Calculated properties

## MoCo3Al2 (P4/mmm)
r2SCAN results
volume dependence of the magnetic moment, ∂ln m/∂ln V: 3.49
B: 169 GPa

## Co<sub>5</sub>Ga<sub>2</sub>V (I4/mmm)
r2SCAN results
magnetic moment: 0.91 μB/atom

## SrPd2Al (R-3m)
r2SCAN results
real part of the relative permittivity at 633 nm: -5.1
imaginary part of the dielectric function at 633 nm: 4.8

## BGe<sub>3</sub>Nb<sub>5</sub> (P6<sub>3</sub>/mcm)
r2SCAN results
average on-site force constant of Nb: 217 N/m
average on-site force constant of Ge: 182 N/m
average on-site force constant of B: 181 N/m

## Zr6ON2 (Pnnm)
isotropic Eliashberg theory in r2SCAN results
isotropic Eliashberg T<sub>c</sub>: 4.5 K

## cesium permanganate (Pnma)
r2SCAN results
elastic constant C<sub>44</sub>: 2.9 GPa
elastic constant C<sub>55</sub>: 8.0 GPa
elastic constant C<sub>66</sub>: 9.5 GPa

## YTaC2 (R-3m)
r2SCAN results
magnetic moment: 0.00 μB/atom

## Ca<sub>2</sub>O<sub>3</sub>V (Immm)
PBEsol+DMFT results
largest long-lived d-shell local moment in the paramagnetic state: 2.929 μ_B
max. instantaneous d moment: 3.000 μ_B

## As<sub>3</sub>Ga<sub>2</sub>In (Cc), tin replacing indium (Sn<sub>In</sub>), in the growth that favours it most
r2SCAN+rVV10 with HSE06 band edges results
formation energy ΔE<sub>f</sub> with the Fermi level at the center of the bandgap: 0.04 eV

## CsSb<sub>2</sub>TlZn<sub>2</sub> (P-3m1)
r2SCAN+rVV10 results
in-plane (ab) hole effective mass: 0.77 mₑ
hole mass parallel to the c-axis: 0.20 mₑ

## P<sub>3</sub>RbZn<sub>4</sub> (P4/mmm)
r2SCAN results
highest polar longitudinal optical phonon frequency: 317 1/cm

## MgN<sub>4</sub>Sn<sub>5</sub> (Pmm2)
r2SCAN+rVV10 results
magnetic moment: 0.00 μB/atom

## cubic potassium manganese chloride
PBEsol+SOC results
magnetic moment: 0.00 μB/atom

## Al<sub>2</sub>GaV<sub>3</sub>Zn<sub>6</sub> (C2/m), at 4 GPa
HISS results
atomic volume: 13.3 Å³ per atom

## PSTe<sub>2</sub>Y<sub>4</sub> (P2/m)
r2SCAN+rVV10 results
formation energy from the elements: -1.89 eV atom⁻¹

## Co<sub>2</sub>CuY<sub>2</sub> (Immm), on the lattice of Y2Ir2Cu
PBEsol results
nearest-neighbor distance averaged over all atoms: 2.605 Å
average distance from the Co site to its 10 nearest neighbors: 2.842 Å

## (C2H6)(CH4)(HCl)2(PCl2F) (P1)
r2SCAN+rVV10 results
shear elastic modulus: 2 GPa
Young's modulus: 6 GPa

## high-pressure clinoenstatite (magnesium metasilicate), aluminum replacing silicon (Al<sub>Si</sub>)
HSE06 results
(-/0) thermodynamic transition level above the valence band edge: 1.45 eV
(-/0) thermodynamic transition level below the conduction band edge: 5.18 eV

## lithium thioindate (P-4m2)
PET-MAD-S 1.6+D3(BJ) (machine-learned potential) results
formation energy from the elements: -1.21 eV atom⁻¹

## LiSc2Cl6 (R3)
r2SCAN results
depth of the other spin channel's band edge below the valence band maximum: 3.73 eV
absolute difference between majority- and minority-spin CBM energies: 0.07 eV

## KBiNb4O4F16 (Pnn2)
r2SCANh results
formation energy from the elements: -3.17 eV atom⁻¹

## Ni2SeS3, sheet
GAM results
CBM depth below vacuum: 5.11 eV

## Al<sub>8</sub>NbZr<sub>3</sub> (R3m)
r2SCAN results
mean Zr Bader volume: 16.9 Å³
mean Nb Bader volume: 20.2 Å³
mean Al Bader volume: 16.8 Å³

## kesterite-type CZTSe, electron transport
HSE06 + SOC results
Seebeck coefficient (1e+18 cm⁻³ doping, 600 K): -304 uV/K
Seebeck coefficient (1e+19 cm⁻³ doping, 600 K): -141 uV/K
Seebeck coefficient (1e+20 cm⁻³ doping, 600 K): -93 uV/K

## InPAs (88.9% As) (F-43m), statistically disordered mixed crystal
HSE06 results
theoretical E<sub>gap</sub>: 0.53 eV

## FO<sub>3</sub>V<sub>2</sub> (Imma), at 600 K
r2SCAN+U results
cubic-to-harmonic force ratio in percent at classical thermal displacements: 21
% of heat-carrying phonon scattering from 4ph processes: 12
tunnelling contribution as a percentage of thermal conductivity: 10

## Mg<sub>6</sub>S<sub>5</sub> (C2/m)
r2SCAN results
minimum optical phonon frequency ω<sub>min</sub> at the Γ point (imaginary modes negative): 109.7 1/cm
lattice thermal conductivity (κ<sub>xx</sub> + κ<sub>yy</sub> + κ<sub>zz</sub>)/3 at 300 K: 4.279 W m-1 K-1
average lattice thermal conductivity of the isotopically pure crystal at 300 K: 4.315 W m-1 K-1

## GeO<sub>6</sub>TeZn (P312)
r2SCAN results
static k value: 12.7

## CaCl<sub>5</sub>KSn (C2/c)
r2SCAN+rVV10 results
energy above hull (E<sub>hull</sub>): 79 meV per atom
cohesive energy E<sub>c</sub>: 3.67 eV atom⁻¹
volumetric mass density: 2.50 g/cm^3
energy of formation including the spin-orbit interaction: -2.025 eV atom⁻¹

## BNiTa (P2<sub>1</sub>/m)
r2SCAN results
PDOS(E<sub>F</sub>) of tantalum 5d orbitals per eV per atom of Ta: 0.43
PDOS(E<sub>F</sub>) of nickel 3d orbitals per eV per atom of Ni: 0.32
PDOS(E<sub>F</sub>) of boron 2p orbitals per eV per atom of B: 0.13

## CoMnRh<sub>2</sub> (P4/mmm)
r2SCAN + SOC results
local orbital moment on Co for spin quantisation along the c axis: 0.073 μ_B
Co orbital magnetic moment (spin quantization axis along a): 0.079 μ_B

## Br<sub>5</sub>Cs<sub>3</sub>Mn (I4/mcm)
r2SCAN+U+rVV10 results
Pugh's ductility index (B/G): 1.73
longitudinal acoustic velocity: 2.46 km s⁻¹
sound velocity v<sub>T</sub> (shear mode): 1.40 km s⁻¹
average sound speed v<sub>avg</sub>: 1.56 km s⁻¹
Debye temperature: 138 K
lower limit of lattice thermal conductivity: 0.26 W m-1 K-1